Compound; Space group; System; Method; Remark; Result; expt.
Fe₂Pd₃Pt; Cmmm; -; r²SCAN; -; "nearest-neighbour Pd–Pd distance 2.67 Å; d_NN(Fe–Pd) 2.70 Å; d_NN(Fe–Pt) 2.71 Å"; -
AgCu₂BiF₈; I4̄; uniaxial [110] strain of -3.6%; GGA-PBEsol; -; cell volume per atom 13.3 Å³/atom; -
silver sesquioxide (111) surface; Fdd2; outermost layer O, subsurface Ag, from the bulk band edges; r²SCAN; -; surface EA 6.02 eV; -
SrBiO2(NO3); Cm; -; r²SCAN; -; "band gap pressure coefficient -80.1 meV/GPa; calculated volume deformation potential of the band gap a_V 3.75 eV; calculated volume deformation potential of the minimum direct band gap 3.29 eV; K 46.9 GPa"; -
Ti₂MnNiIr₂Ga₂; P4̄m2; -; r²SCAN with spin–orbit coupling; -; orbital moment μ_L of Ni for spins parallel to the a axis 0.021 μB; -
RbMo₃Se₃; P6₃/m; -; r²SCAN with spin–orbit coupling; The undoped crystal's own electrons and holes change the coefficient by 10 μV/K or more up to 10²⁰ per cm³ at 300 K, up to 10²⁰ at 600 K and up to 10²⁰ at 900 K, and the second set's often at heavier doping and lower temperature too. Those values, of which some even have their sign reversed, hang on the gap, and on giving electrons and holes the same relaxation time. r2SCAN can close a real gap. HSE06 gives these bands no gap; "a-axis electrical conductivity per relaxation time σ/τ of the undoped material at room temperature 0.014 ×10¹⁸ per Ω m s; a-axis electrical conductivity per relaxation time σ/τ of the undoped material at 600 K 0.025 ×10¹⁸ per Ω m s; a-axis electrical conductivity per relaxation time σ/τ of the undoped material at 900 K 0.053 ×10¹⁸ per Ω m s; undoped electrical conductivity over relaxation time along the c axis at room temperature 160 ×10¹⁸ per Ω m s; undoped electrical conductivity over relaxation time along the c axis at 600 K 190 ×10¹⁸ per Ω m s; undoped electrical conductivity over relaxation time along the c axis at 900 K 190 ×10¹⁸ per Ω m s"; -
CrMn₂Si₆; C222; -; HSE; -; calculated bandgap energy 0.32 eV; -
ordered Ba₀.₇₅Sr₀.₂₅HfO₃; Amm2; +1.2% (001) biaxial strain; r²SCAN; -; "E(ε) − E(0) 4.066 meV per atom; mean in-plane normal stress in the tension-positive convention 3.710 GPa"; -
Mg₁₁Zn₄TiS₁₆; Fmm2; -; r²SCAN; -; cell volume per atom 17.3 Å³/atom; -
Ti₂Ru₅SiB₂; P4/mbm; -; r²SCAN; -; "Ti-3d N(E_F) per eV per Ti atom 0.45; Ru-4d N(E_F) per eV per Ru atom 0.54; Si-3p N(E_F) per eV per Si atom 0.11; B-2p N(E_F) per eV per B atom 0.078"; -
MnRhP; P-62m; -; HSE; -; net magnetization 1.35 μ_B/atom; saturation moment per atom = 1 μB (Fe2P type)
NiIn₃V₄O₁₆; P1̄; -; r²SCAN+U; -; "density ρ 4.62 g/cm3; decomposition energy (negative if stable) 35 meV per atom"; -